Simulation summary

[r²SCAN] Ba3Lu2O6 (I4/mmm, No. 139): net magnetic moment = 0.00 μB per formula unit
[r²SCAN] Ba3CaGeN4 (Cc, No. 9): magnetic moment per formula unit = 0.00 μB
[r2SCANh] In2GeSe (I-42d, No. 122): net moment = 0.00 μB/formula unit
[r2SCAN+rVV10] ThTe5 (Cmcm): magnetic moment per formula unit = 0.00 μB